compound; symmetry; functional; result
ilmenite-type MgSnO3; R-3; CAM-B3LYP; unit cell volume (hexagonal axes, 30 atoms) 336.6 Å³
monoclinic MnWF5; Cm; r2SCAN+U; "volume of the conventional unit cell (Z = 2) 198.5 Å³; volume per atom 14.18 Å³"